Simulation summary

Ba5 Ga2 Zn1 [I4/mcm, no. 140] | r2SCAN | E_above_hull 31 meV atom⁻¹ | cohesive energy Ec 2.44 eV/atom | electronic density of states at the Fermi level N(EF) 0.62 per eV per atom | band value of the electronic specific heat coefficient 11.68 mJ/(mol K²) | density ρ 4.47 g/cm³
Al4 Cu5 [I4/mmm, no. 139] | r2SCAN | E_above_hull 74 meV atom⁻¹ | cohesive energy Ec 3.92 eV/atom | electronic density of states at the Fermi level N(EF) 0.30 per eV per atom | band value of the electronic specific heat coefficient 6.39 mJ/(mol K²) | density ρ 6.11 g/cm³
BaRhCuSb2 [P4/nmm] | r2SCAN | E_above_hull 93 meV atom⁻¹ | cohesive energy Ec 3.91 eV/atom | electronic density of states at the Fermi level N(EF) 0.59 per eV per atom | band value of the electronic specific heat coefficient 6.90 mJ/(mol K²) | density ρ 7.72 g/cm³ | formation enthalpy with spin-orbit coupling -0.619 eV/atom
Cu1 S2 Tb1 [P2₁/c, no. 14] | r2SCAN | constant-volume heat capacity (Cv, 50 K) 29.2 J/(mol K) | constant-volume heat capacity (Cv, 100 K) 59.6 J/(mol K) | constant-volume heat capacity (Cv, 200 K) 85.2 J/(mol K) | constant-volume heat capacity (Cv, 298 K) 92.4 J/(mol K) | constant-volume heat capacity (Cv, 600 K) 98.0 J/(mol K) | constant-volume heat capacity (Cv, 1000 K) 99.2 J/(mol K)